YTaRu2 (space group P4/mmm) | r2SCAN meta-GGA | EFG tensor eigenvalue Vzz for Ru 3.10 ×10²¹ V/m² | asymmetry parameter η of the Ru EFG tensor 0.00 | magnitude of the Ru quadrupole coupling constant 34.5 MHz | highest Ru NQR frequency 10.3 MHz
RbK₂TbV₂O₈ (space group P3̄m1, #164) | r2SCAN meta-GGA | EFG tensor eigenvalue Vzz for Rb -3.25 ×10²¹ V/m² | asymmetry parameter η of the Rb EFG tensor 0.00 | magnitude of the Rb quadrupole coupling constant 10.5 MHz | highest Rb NQR frequency 5.24 MHz | EFG tensor eigenvalue Vzz for K -0.61 ×10²¹ V/m² | asymmetry parameter η of the K EFG tensor 0.00
RbSrIrCl₆ (space group P312, #149) | r2SCAN+rVV10 | EFG tensor eigenvalue Vzz for Rb -2.29 ×10²¹ V/m² | asymmetry parameter η of the Rb EFG tensor 0.00 | magnitude of the Rb quadrupole coupling constant 7.40 MHz | highest Rb NQR frequency 3.70 MHz | EFG tensor eigenvalue Vzz for Sr 4.72 ×10²¹ V/m² | asymmetry parameter η of the Sr EFG tensor 0.00
MgRh₃Ge₇ (space group R3̄c, #167) | r2SCAN meta-GGA | EFG tensor eigenvalue Vzz for Mg 0.47 ×10²¹ V/m² | asymmetry parameter η of the Mg EFG tensor 0.00 | magnitude of the Mg quadrupole coupling constant 2.24 MHz | highest Mg NQR frequency 0.672 MHz | EFG tensor eigenvalue Vzz for Rh -1.31 ×10²¹ V/m² | asymmetry parameter η of the Rh EFG tensor 0.88
ZrTi3Nb3 (space group P21/m) | r2SCAN meta-GGA | EFG tensor eigenvalue Vzz for Zr -3.62 ×10²¹ V/m² | asymmetry parameter η of the Zr EFG tensor 0.11 | magnitude of the Zr quadrupole coupling constant 15.4 MHz | highest Zr NQR frequency 4.61 MHz
SiSF2 (space group Pnna) | r2SCAN+rVV10 | EFG tensor eigenvalue Vzz for Si 0.53 ×10²¹ V/m² | asymmetry parameter η of the Si EFG tensor 0.21 | EFG tensor eigenvalue Vzz for S -14.8 ×10²¹ V/m² | asymmetry parameter η of the S EFG tensor 0.53 | magnitude of the S quadrupole coupling constant 24.8 MHz | highest S NQR frequency 13.0 MHz
CuSc₆Se₅ (space group C2/m, #12) | r2SCAN meta-GGA | EFG tensor eigenvalue Vzz for Cu 0.55 ×10²¹ V/m² | asymmetry parameter η of the Cu EFG tensor 0.94 | magnitude of the Cu quadrupole coupling constant 2.95 MHz | highest Cu NQR frequency 1.68 MHz
Pd₉AuZn₂ (space group P4/mmm, #123) | r2SCAN meta-GGA | EFG tensor eigenvalue Vzz for Zn -0.30 ×10²¹ V/m² | asymmetry parameter η of the Zn EFG tensor 0.00 | magnitude of the Zn quadrupole coupling constant 0.892 MHz | highest Zn NQR frequency 0.268 MHz
Hf₆RhZn₅ (space group Immm, #71) | r2SCAN meta-GGA | EFG tensor eigenvalue Vzz for Rh -0.60 ×10²¹ V/m² | asymmetry parameter η of the Rh EFG tensor 0.84
ZnTeO₄ (space group C2/c, #15) | r2SCAN meta-GGA | EFG tensor eigenvalue Vzz for Zn 6.02 ×10²¹ V/m² | asymmetry parameter η of the Zn EFG tensor 0.89 | magnitude of the Zn quadrupole coupling constant 17.8 MHz | highest Zn NQR frequency 4.78 MHz | EFG tensor eigenvalue Vzz for Te -5.03 ×10²¹ V/m² | asymmetry parameter η of the Te EFG tensor 0.66
RhPd₇Cu₄ (space group P1̄, #2) | r2SCAN meta-GGA | EFG tensor eigenvalue Vzz for Rh 3.59 ×10²¹ V/m² | asymmetry parameter η of the Rh EFG tensor 0.92
Li₂Cr₂SnO₆ (space group Cmce, #64) | r2SCAN+U | EFG tensor eigenvalue Vzz for Li 0.126 ×10²¹ V/m² | asymmetry parameter η of the Li EFG tensor 0.17 | magnitude of the Li quadrupole coupling constant 0.121 MHz | highest Li NQR frequency 0.061 MHz | EFG tensor eigenvalue Vzz for Cr 2.69 ×10²¹ V/m² | asymmetry parameter η of the Cr EFG tensor 0.50
Ca2In8Bi (space group P4/mmm) | r2SCAN meta-GGA | EFG tensor eigenvalue Vzz for Ca 0.50 ×10²¹ V/m² | asymmetry parameter η of the Ca EFG tensor 0.00 | magnitude of the Ca quadrupole coupling constant 0.496 MHz | highest Ca NQR frequency 0.106 MHz | EFG tensor eigenvalue Vzz for Bi 34.6 ×10²¹ V/m² | asymmetry parameter η of the Bi EFG tensor 0.00
SrPd₃Tl₂ (space group P6/mmm, #191) | r2SCAN meta-GGA | EFG tensor eigenvalue Vzz for Sr 1.74 ×10²¹ V/m² | asymmetry parameter η of the Sr EFG tensor 0.00 | magnitude of the Sr quadrupole coupling constant 12.9 MHz | highest Sr NQR frequency 2.14 MHz | EFG tensor eigenvalue Vzz for Pd -4.52 ×10²¹ V/m² | asymmetry parameter η of the Pd EFG tensor 0.29
Ce₆Mg₂₃C (space group Fm3̄m, #225) | r2SCAN meta-GGA | EFG tensor eigenvalue Vzz for C 0.00 ×10²¹ V/m²
Ba₂Co₂ClF₇ (space group P2₁/m, #11) | r2SCAN+U | EFG tensor eigenvalue Vzz for Cl 9.14 ×10²¹ V/m² | asymmetry parameter η of the Cl EFG tensor 0.25 | magnitude of the Cl quadrupole coupling constant 18.1 MHz | highest Cl NQR frequency 9.12 MHz